{"formula": "BiCu(CO3)2", "sg": "P21", "xc": "r²SCAN+rVV10", "magnetic moment per formula unit [μB]": 0.00}
{"formula": "CsCuWS4", "sg": "I-4", "xc": "HSE06+D3", "net moment [μB/formula unit]": 0.00}